Li<sub>3</sub>CaVN<sub>3</sub> [C2/m], start: r²SCAN by GW (G0W0 from r2SCAN) -> calculated energy gap 0.92 eV
RbAgHfTe3 [Cmcm] by DFT-PBE -> calculated energy gap 0.00 eV
ScPbS<sub>2</sub> [P4/mmm] by vdW-DF-cx -> calculated energy gap 0.00 eV
NaSc(SO4)2 [C2/m, no. 12] by DD-r2SCANH -> calculated energy gap 8.82 eV